{"compound": "Sc4Ge3", "space_group": "I-43d", "method": "DFT (r2SCAN)", "magnetic moment per formula unit [μB]": 0.00}
{"compound": "hexagonal FeWP2", "space_group": "P63/mmc", "method": "DFT (r2SCAN)", "magnetic moment [μB per formula unit]": 0.00}
{"compound": "hexagonal Sc4O2S3", "space_group": "P63/mmc", "method": "r²SCAN+rVV10", "magnetic moment [μB/formula unit]": 0.00}
{"compound": "hexagonal Re3Nb3Si2P", "space_group": "P-62m", "method": "DFT-PBE", "total magnetic moment [μB per formula unit]": 0.00}
{"compound": "monoclinic FeNO4", "space_group": "C2", "method": "hybrid DFT (HSE06)", "net moment per formula unit [μB]": 0.00}
{"compound": "tetragonal TiK2OF4", "space_group": "P4mm", "method": "r²SCAN+rVV10", "total spin moment per formula unit [μB]": 0.00}
{"compound": "hexagonal PuHS", "space_group": "P-6m2", "method": "DFT (r2SCAN)", "magnetic moment [μB/formula unit]": 5.00}
{"compound": "trigonal CoCaSrF6", "space_group": "P-31c", "method": "r²SCAN+U", "M_tot [μB per formula unit]": 3.00}